When SrBePF (P4/nmm) is calculated with DFT (r2SCAN), the bulk modulus is 74 GPa.
When a scandium substitutional on tantalum ($\mathrm{Sc_{Ta}}$) in rock salt TaC (1 out of 27) is calculated with mBEEF, the density of states within about 0.4 eV of the Fermi level is 0.279 states/eV per atom.
When the (221) surface of Pt5In3 (Cmmm) is calculated with DFT (r2SCAN), the work function is 4.80 eV.
We ran r2SCAN+rVV10 with HSE06 band edges on P-4m2 InGaSb2(100) [zincblende (110)] on Imma Zn2SnO4(100) [spinel (110)] and found that its valence offset (film less substrate) is 2.40 eV and its conduction offset (film less substrate) is -0.31 eV.
When Ca$_2$LaPaBi$_4$ (P2/m) is calculated with r2SCAN+rVV10, the mean electron effective mass is 3.40 m_e.
When Ba$_8$Pt$_2$Au$_3$ (C2/m) is calculated with DFT (r2SCAN), the states at Fermi level with spin-orbit coupling is 0.69 per eV per atom.
When TiCrPt$_6$ (P4/mmm) is calculated with DFT (r2SCAN), the electrons per atom (filled shells, Ti 3d) is 2.7, the band centre from the Fermi level (filled shells, Ti 3d) is -3.06 eV, the electrons per atom (filled shells, Cr 3d) is 4.9, the band centre from the Fermi level (filled shells, Cr 3d) is -1.82 eV, the electrons per atom (filled shells, Pt 5d) is 8.9 and the band centre from the Fermi level (filled shells, Pt 5d) is -3.73 eV.
We ran r2SCAN with spin–orbit coupling on mobile holes (h⁺) in ordered MgSe$_{0.5}$S$_{0.5}$ (R-3m) and found that its Seebeck coefficient at 300 K (doping 1e+18 per cm³) is 479 μV/K, its Seebeck coefficient at 300 K (doping 1e+19 per cm³) is 287 μV/K, its Seebeck coefficient at 300 K (doping 1e+20 per cm³) is 130 μV/K and its Seebeck coefficient at 300 K (doping 1e+21 per cm³) is 50 μV/K.
When Mg3Cd2Zn3O8 (Cm) (at 6 GPa) is calculated with WC, the volume is 12.5 Å³/atom.
When La$_5$MgIr$_3$O$_{16}$ (P-1) is calculated with DFT (r2SCAN), the electron density of states mass is 11 m_e, the effective density of conduction states at 300 K is 9.4e+20 per cm³, the distance to the next conduction band of its spin is 0.02 eV, the hole mass is 7.4 m_e, the hole density of states mass is 6.7 m_e and the effective density of valence states at 300 K is 4.3e+20 per cm³.
We ran PET-OMat-S+D3(BJ) (machine-learned potential) on C$_8$H$_5$ClN$_4$ (P-1) and found that its formation energy is -0.03 eV/atom.
We ran hybrid DFT (HSE06) on AcCd3P3 (P63/mmc) and found that its calculated least direct gap is 1.29 eV, its calculated band gap with spin-orbit coupling is 1.14 eV and its calculated least direct gap with spin-orbit coupling is 1.26 eV.
We ran DFT (r2SCAN) on AgH$_3$C$_5$O$_3$S (P-1) (remark: without LO-TO splitting) and found that its highest zone-center phonon frequency is 3240 cm-1.
When Ba7Se5S (Cmcm) is calculated with r2SCAN+rVV10, the mean Bader basin volume (Ba) is 31.2 Å³, the mean Bader basin volume (Se) is 42.2 Å³ and the mean Bader basin volume (S) is 44.3 Å³.
When Sr$_2$CuO$_2$I (R-3m) (-2.4% equibiaxial strain in (0001), other strain components zero) is calculated with hybrid DFT (HSE06), the mean distance to the nearest neighbour is 2.271 Å, the shortest distance from Sr to its first shell of neighbours is 2.397 Å and the longest distance from Sr to its first shell of neighbours is 2.397 Å.
We ran r2SCAN+rVV10 with HSE06 band edges on the SrTiO$_3$(110)/Si$_3$Ge(112) [diamond structure (110)] heterojunction and found that its valence offset (film less substrate) is -3.23 eV and its conduction offset (film less substrate) is -0.717 eV.
When Sc$_3$Bi$_2$Te (C2/m) is calculated with r2SCAN+rVV10, the volume is 26.3 Å³/atom.
We ran DFT (PBEsol) on BaTiP$_2$O$_8$ (P-3m1) and found that its static dielectric constant is 17.5.
We ran DFT (r2SCAN) on ZrSiS (P4/nmm) and found that its electron phonon coupling lambda is 0.11, its three lowest branches share of lambda is 15 %, its superconducting temperature is 0.00 K, its superconducting temperature anisotropic is 0.00 K, its Sommerfeld coefficient with phonon enhancement is 0.88 mJ/(K² mol of formula units) and its states of both spins at Fermi level is 0.11 per eV per atom.
We ran DFT (r2SCAN) on a (121) slab of CdBeGe$_2$N$_4$ (I-4) (remark: may be polar) and found that its surface energy is 1.76 J/m2.
We ran DFT (PBEsol) on Cu$_2$SnSeTe$_2$ (Cmc2$_1$) and found that its calculated band gap is 0.00 eV.
When LiBaPuTe3 (Cmcm) is calculated with r2SCAN+rVV10, the largest spin moment within a sphere is 4.96 μB.
We ran hybrid DFT (HSE06) on a neutral antimony self-interstitial ($\mathrm{Sb_{i}}$) in In$_7$P$_6$Sb (R3m) (42-atom host supercell) and found that its calculated gap between filled and empty levels is 0.000 eV.
We ran r2SCAN+U on Rh2WO6 (P42/mnm) and found that its formation energy is -1.53 eV/atom.